Within MACE-MPA-0 (machine-learned potential), Zn$_4$CdS$_3$Se$_2$ [Immm] (remark: doubtful: the cell and its end members may not have kept one structure) is found to have an energy of mixing from Cd5S3Se2 and Zn5S3Se2 in the Immm structure of 13.20 meV/atom.